Computed values

ordered ScIn0.5Ga0.5S3 (Pm) by rVV10 -> unit cell volume (10 atoms) 241.9 Å³
LiAl(CN2)2 (C2/m) by r²SCAN -> unit cell volume 156.6 Å³, number of atoms in the cell 16
Li2MgSc4Ge2Si6O24 (P-1) by r²SCAN -> unit cell volume 469.2 Å³, number of atoms in the cell 39, volume per atom 12.03 Å³
Cs2VF4 (I4/mmm) by SCAN+rVV10 -> unit cell volume (Z = 2) 261.4 Å³, volume per atom 18.67 Å³